Task: estimate the PET-MAD, harmonic, on a structure that the potential relaxed and DFT didn't result for Ge₂S₃F₂ [C222₁, orthorhombic].
Answer: upper-to-lower edge frequency ratio of the lowest phonon band gap (machine-learning potential, 1 if no gap) 1.23, zero-point energy from a machine-learned potential 48.5 meV per atom and vibrational entropy at 298 K by a learned potential 191.8 J/(mol K)

Q: What does r2SCAN meta-GGA give for RbAu₄Ga₄ [I4/m, tetragonal]?
A: The E_hull is 0.0 meV per atom, the E_coh is 3.20 eV/atom, the electronic DOS g(EF) is 0.17 per eV per atom, the band-structure Sommerfeld coefficient γ_band is 3.51 mJ/(mol K²), the mass density is 9.86 g/cc and the ΔEf with SOC is -0.348 eV/atom.